First-principles data

HSE06 predicts that Ba2Mn3(SeO3)6 (P2_1/c) has a calculated least direct gap of 2.34 eV.
HSE06 gives B4N2AsP (Pm) (at 4.5 GPa) a lowest optical phonon at the zone centre (negative if imaginary) of 168.4 cm⁻¹.
HSE06+SOC gives holes in Bi2MgHfO6 (R3) a Seebeck coefficient at 300 K (doping 1e+18 per cm³) of 779 μV/K, a Seebeck coefficient at 300 K (doping 1e+19 per cm³) of 581 μV/K, a Seebeck coefficient at 300 K (doping 1e+20 per cm³) of 383 μV/K and a Seebeck coefficient at 300 K (doping 1e+21 per cm³) of 193 μV/K.
HSE06+SOC gives conduction electrons in molybdenum dioxydifluoride (Cmcm) a Seebeck coefficient at 900 K (doping 1e+18 per cm³) of -746 μV/K, a Seebeck coefficient at 900 K (doping 1e+19 per cm³) of -548 μV/K, a Seebeck coefficient at 900 K (doping 1e+20 per cm³) of -351 μV/K and a Seebeck coefficient at 900 K (doping 1e+21 per cm³) of -172 μV/K.
HSE06 predicts that a H_i center in SrSn(PO4)2 (C2/c) has a transition level above valence band (+1/-1) of 4.27 eV and a transition level below conduction band (+1/-1) of 1.55 eV.
HSE06+SOC predicts that conduction electrons in wakefieldite (yttrium vanadate) has a Seebeck coefficient at 300 K (doping 1e+18 per cm³) of -510 μV/K, a Seebeck coefficient at 300 K (doping 1e+19 per cm³) of -314 μV/K, a Seebeck coefficient at 300 K (doping 1e+20 per cm³) of -136 μV/K and a Seebeck coefficient at 300 K (doping 1e+21 per cm³) of -36 μV/K.
r²SCAN predicts that SiP2O7 (Pa-3) has an electrons per atom (filled shells, Si 3p) of 1.0, a band centre from the valence band top (filled shells, Si 3p) of -7.59 eV, an electrons per atom (filled shells, P 3p) of 1.1, a band centre from the valence band top (filled shells, P 3p) of -6.26 eV, an electrons per atom (filled shells, O 2p) of 5.1 and a band centre from the valence band top (filled shells, O 2p) of -3.41 eV.
r²SCAN gives La2AuZn5 (Cmcm) an interband ε2 (3 eV) of 9.2 and an interband ε2 (5 eV) of 8.4.
r²SCAN predicts that the (112) facet of pseudowollastonite (monocalcium silicate) (C2/c) (O (out of SiO4) termination above Ca (out of CaSi), O, half a plane of Ca2Si2O4, O, O, Si (out of CaSi), CaO2, SiO3 (out of SiO4) and Ca2SiO2) has an outer atoms move out from slab middle (O) of -0.23 Å.
r²SCAN predicts that BaVSbO6 (P-31c) has an energy of formation of -2.37 eV/atom.
r²SCAN+rVV10 gives ZnInGaSe3S (P1) (600 K) a lattice thermal conductivity within one 100 nm grain (a) of 1.7 W/(m K), a lattice thermal conductivity within one 100 nm grain (b) of 1.8 W/(m K) and a lattice thermal conductivity within one 100 nm grain (c) of 2.3 W/(m K).
r²SCAN gives Sc3RhGaAl2Sn2 (Amm2) a field gradient Vzz (Rh) of -2.32 ×10²¹ V/m², a field gradient's asymmetry (Rh) of 0.14, a field gradient Vzz (Ga) of -8.01 ×10²¹ V/m², a field gradient's asymmetry (Ga) of 0.13, a quadrupole coupling size (Ga) of 33.1 MHz and a highest NQR line (Ga) of 16.6 MHz.
r²SCAN predicts that LaPd6P4 (P-6m2) has a unscreened plasma energy of free electrons of 3.23 eV, a least unscreened plasma energy over polarisations of 2.83 eV, a lowest plasmon of 16.63 eV, a plasmonic quality −ε1/ε2 at 633 nm of 0.14, a sunlight absorbed by an opaque piece of 45 % and a daylight through a 10 nm film of 38 %.
HSE06+SOC gives In4GeS3 (I4/mmm) a undoped Seebeck coefficient (a, 300 K) of -1 μV/K, a undoped Seebeck coefficient (a, 600 K) of -3 μV/K, a undoped Seebeck coefficient (a, 900 K) of -4 μV/K, a undoped Seebeck coefficient (c, 300 K) of -6 μV/K, a undoped Seebeck coefficient (c, 600 K) of -13 μV/K and a undoped Seebeck coefficient (c, 900 K) of -19 μV/K.
r²SCAN+rVV10 gives Na2SrNpCl8 (P2/m) a site moments (Np) of 2.86 μB.
r²SCAN with HSE06 band edges predicts that a Pb_Bi center in Ca2BiVO6 (Cmc2_1) (at the chemical potential limit most favorable to the defect) has a formation energy with Fermi level at valence band top (charge 0) of 0.54 eV and a formation energy with Fermi level at valence band top (charge -1) of 2.04 eV.
r²SCAN predicts that RbOH·H2O (Cmc2_1) has a volume of 11.5 Å³/atom.
r²SCAN+U predicts that 2H-copper(I) ferrite (300 K) has a frequency below which heat is carried in 100 nm grains (50%) of 119 cm-1 and a frequency below which heat is carried in 100 nm grains (90%) of 260 cm-1.
r²SCAN gives LaPt2GeSb (P2_1/m) an interband ε2 (0.5 eV) of 49, an interband ε2 (0.75 eV) of 26, an interband ε2 (1 eV) of 21, an interband ε2 (1.25 eV) of 18, an interband ε2 (1.5 eV) of 16 and an interband ε2 (2 eV) of 14.
PBEsol gives CuSiSbS (R3m) a lowest optical phonon at the zone centre (negative if imaginary) of 56.87 cm⁻¹.
r²SCAN gives Cs3Rb4AgF8 (C2/m) an electron density of states mass of 0.64 m_e, an effective density of conduction states at 300 K of 1.3e+19 per cm³, a distance to the next conduction band of 1.48 eV, a hole mass of 50 m_e, a hole density of states mass of 21 m_e and an effective density of valence states at 300 K of 2.4e+21 per cm³.
r²SCAN predicts that Sr4Cu2WMoO12 (P4/m) has a rms displacement at 298 K (Sr, c) of 0.097 Å, a rms displacement at 298 K (Sr, perpendicular to c) of 0.086 Å, a rms displacement at 298 K (Cu, c) of 0.091 Å, a rms displacement at 298 K (Cu, perpendicular to c) of 0.061 Å, a rms displacement at 298 K (W, c) of 0.063 Å and a rms displacement at 298 K (W, perpendicular to c) of 0.058 Å.
r²SCAN+rVV10 predicts that Mg(10-10) grown on InGaN2(100) [wurtzite (11-20)] has a shortest distance across of 1.99 Å and an interface dipole of -0.695 eV.
r²SCAN gives Mg2MnTi2S6 (C2/m) a quadrupole coupling size (Mn) of 16.5 MHz, a highest NQR line (Mn) of 4.89 MHz, a field gradient Vzz (Ti) of -2.76 ×10²¹ V/m², a field gradient's asymmetry (Ti) of 0.94, a quadrupole coupling size (Ti) of 16.5 MHz and a highest NQR line (Ti) of 3.20 MHz.